HSE06+SOC gives monoclinic ordered GeTe0.5Se0.5 (Pm) a Seebeck coefficient S of the undoped material in its most conductive direction at 300 K of 100 μV K⁻¹, a Seebeck coefficient S of the undoped material in its most conductive direction at 600 K of 136 μV K⁻¹, a Seebeck coefficient S of the undoped material in its most conductive direction at 900 K of 133 μV K⁻¹, an undoped Seebeck coefficient along the second-best conducting direction at 300 K of -131 μV K⁻¹, an undoped Seebeck coefficient along the second-best conducting direction at 600 K of 56 μV K⁻¹ and an undoped Seebeck coefficient along the second-best conducting direction at 900 K of 11 μV K⁻¹.

HSE06+SOC predicts that monoclinic CaBiCuS3 (P21/m) has a Seebeck coefficient S of the undoped material in its most conductive direction at 600 K of -86 μV K⁻¹, an undoped Seebeck coefficient along the second-best conducting direction at 600 K of -1106 μV K⁻¹, an undoped Seebeck coefficient along the second-best conducting direction at 900 K of -756 μV K⁻¹, a thermoelectric power of the undoped crystal along its least conducting principal axis at 600 K of -981 μV K⁻¹ and a thermoelectric power of the undoped crystal along its least conducting principal axis at 900 K of -525 μV K⁻¹.

HSE06+SOC gives W3MoSe8 (P-6m2) an intrinsic Seebeck coefficient along the a axis at 600 K of -94 μV K⁻¹.

r2SCAN+SOC predicts that tetragonal Ag2ZnO4 (I41/a) (remark: The undoped crystal's own electrons and holes change the coefficient by 10 μV/K or more up to 10¹⁹ per cm³ at 900 K, and the second set's often at heavier doping and lower temperature too. Those values, of which some even have their sign reversed, hang on the gap, and on giving electrons and holes the same relaxation time. r2SCAN usually makes a gap too narrow. HSE06 gives these bands a gap of 2.18 eV) has an intrinsic S at 600 K of -131 μV K⁻¹ and an intrinsic S at 900 K of -106 μV K⁻¹.